| compound | functional | valence-band edge of the film above that of the substrate [eV] | conduction-band edge of the film above that of the substrate [eV] |
|---|---|---|---|
| R-3 MgPSe3(0001) on P63/mmc MoSe2(0001) | r2SCAN+rVV10 with HSE06 band edges | -1.36 | 0.245 |